Simulation summary

Within DFT (r2SCAN), AlFeO6Sr2 (Fm-3m) is found to have a unit cell volume of 428.4 Å³ and a number of atoms in the cell of 40.
Within PBEsol+D3, Cs3KAu4 (Pm-3m) is found to have a unit cell volume of 300.4 Å³ and a number of formula units Z of 1.
Co2CrGa (I4/mmm) was studied in DFT (PBEsol), where its unit cell volume equals 89.84 Å³ and its number of formula units Z equals 2.
In3Pd4Sn3 (P2/c) was studied in DFT (PBEsol), where its unit cell volume equals 403.0 Å³ and its number of formula units Z equals 2.
Ge2Sr (Pnma) was studied in r²SCAN+rVV10, where its unit cell volume equals 637.7 Å³, its number of formula units Z equals 8 and its volume per atom equals 26.57 Å³.
Within DFT (PBEsol), AgAlSe4Si (I-4) is found to have a unit cell volume (14 atoms) of 332.0 Å³.
In5Ga2P7 (R3m) was studied in PET-OMAD-S (machine-learned potential), where its unit cell volume (hexagonal axes) equals 1003 Å³ and its number of formula units Z equals 3.
CaCu3Ni4O12 (Im-3) was studied in DFT (r2SCAN), where its unit cell volume (40 atoms) equals 361.6 Å³ and its volume per atom equals 9.040 Å³.
Within r²SCAN+D3, Cd4I3P2 (Pbca) is found to have a unit cell volume (72 atoms) of 2074 Å³ and a volume per atom of 28.80 Å³.
Au3Cu3Sn2 (Amm2) was studied in DFT (r2SCAN), where its unit cell volume (Z = 2) equals 272.3 Å³.
Within DFT (r2SCAN), zinc blende AlSb is found to have a unit cell volume (8 atoms) of 236.4 Å³.
Within DFT (r2SCAN), Ti3TaGa2N2 (P3m1) is found to have a unit cell volume of 104.8 Å³ and a number of formula units Z of 1.
Within DFT (r2SCAN), Pt2IrO6 (C2/m) is found to have a unit cell volume (18 atoms) of 200.9 Å³.
Within DFT (r2SCAN), H6Hf2Li (I4/mmm) is found to have a unit cell volume (Z = 2) of 153.0 Å³.
Within DFT (r2SCAN), FeN2Sr2 (C2/m) is found to have a unit cell volume of 366.2 Å³ and a number of atoms in the cell of 20.
B6MgSc2 (Pbam) was studied in DFT (r2SCAN), where its unit cell volume equals 357.8 Å³ and its number of formula units Z equals 4.